According to r2SCAN+rVV10, cubic HgPtSb (space group F-43m) has a theoretical density of 12.91 g/cc, a ΔE vs. competing phases of 164 meV/atom, an atomization energy per atom of 3.39 eV per atom and a D(E_F) of 0.33 per eV per atom.